r2SCAN+U run on Ag2Mn3O8 in C2/m finished: shear modulus G = 46.5 GPa, Young's modulus = 125 GPa, Poisson's ratio = 0.35, D_calc = 5.77 g/cm³, bulk modulus B = 133 GPa, elastic anisotropy index Aᵁ = 1.8
DFT (PBEsol) run on Ge7Mg2Ni9 in P-3m1 finished: shear modulus G = 63 GPa, Young's modulus = 163 GPa
DFT (r2SCAN) run on YBiO4 in P2/c finished: shear modulus G = 42 GPa, Young's modulus = 115 GPa
DFT (r2SCAN) run on GaMg5Sn in P4/mmm finished: shear modulus G = 23.3 GPa, Young's modulus = 60.0 GPa, Poisson's ratio = 0.29, D_calc = 3.34 g/cm³, bulk modulus B = 47.4 GPa, elastic anisotropy index Aᵁ = 0.32
r2SCAN+rVV10 run on MoO7SbY in P-3 finished: shear modulus G = 23 GPa, Young's modulus = 62 GPa
r2SCAN+rVV10 run on MnS2Se4V2 in R3m finished: shear modulus G = 23.1 GPa, Young's modulus = 58.2 GPa, Poisson's ratio = 0.26, D_calc = 5.01 g/cm³, bulk modulus B = 34.0 GPa, elastic anisotropy index Aᵁ = 4.1
DFT (r2SCAN) run on Ca5Nb3O12 in P-1 finished: shear modulus G = 80 GPa, Young's modulus = 204 GPa
DFT (r2SCAN) run on RbTeF5 in Pnma finished: shear modulus G = 8.7 GPa, Young's modulus = 22.1 GPa, Poisson's ratio = 0.28, D_calc = 4.12 g/cm³, bulk modulus B = 16.2 GPa, elastic anisotropy index Aᵁ = 0.42
DFT (r2SCAN) run on Sr2SmCu2GaO7 in Ima2 finished: shear modulus G = 63.3 GPa, Young's modulus = 163 GPa, Poisson's ratio = 0.29, D_calc = 6.17 g/cm³, bulk modulus B = 125 GPa, elastic anisotropy index Aᵁ = 0.15
r2SCAN+rVV10 run on InS2Tl3 in P31m finished: shear modulus G = 11 GPa, Young's modulus = 29 GPa
r2SCAN+rVV10 run on Br5Pb2Rb in I4/mcm finished: shear modulus G = 12.2 GPa, Young's modulus = 30.6 GPa, Poisson's ratio = 0.25, D_calc = 5.88 g/cm³, bulk modulus B = 19.5 GPa, elastic anisotropy index Aᵁ = 0.53
DFT (r2SCAN) run on Ir8Sr3Y in R3m finished: shear modulus G = 58.1 GPa, Young's modulus = 157 GPa, Poisson's ratio = 0.35, D_calc = 14 g/cm³, bulk modulus B = 171 GPa, elastic anisotropy index Aᵁ = 0.06
DFT (r2SCAN) run on Ni6TiV2 in Immm finished: shear modulus G = 71 GPa, Young's modulus = 191 GPa
DFT (r2SCAN) run on TaFeRu2 in Fm-3m finished: shear modulus G = 122 GPa, Young's modulus = 315 GPa, Poisson's ratio = 0.29, D_calc = 12.5 g/cm³, bulk modulus B = 254 GPa, elastic anisotropy index Aᵁ = 0.00
DFT (r2SCAN) run on Ag4Mg6Sr in P-6m2 finished: shear modulus G = 16.0 GPa, Young's modulus = 43.4 GPa, Poisson's ratio = 0.35, D_calc = 4.54 g/cm³, bulk modulus B = 49.8 GPa, elastic anisotropy index Aᵁ = 0.47
DFT (r2SCAN) run on Al3LaRhSi2Y2 in Amm2 finished: shear modulus G = 65.0 GPa, Young's modulus = 159 GPa, Poisson's ratio = 0.22, D_calc = 5.07 g/cm³, bulk modulus B = 94.4 GPa, elastic anisotropy index Aᵁ = 0.54